Computed values

crystal, space group, functional, atomisation energy per atom including spin-orbit effects [eV atom⁻¹], measured
cubic PtS2 (platinum(IV) sulfide), Fd-3m, r2SCAN, 4.12, PtS2 (P-3m1): cohesive energy 4.25 eV per atom (heats of formation)
Rb4IrO6, R-3c, r2SCAN, 3.66, -